Calculated properties

According to r²SCAN, B4 Mo1 Ru1 Ti4 (space group P4/m, tetragonal) has a formation energy per atom of -0.8 eV atom⁻¹.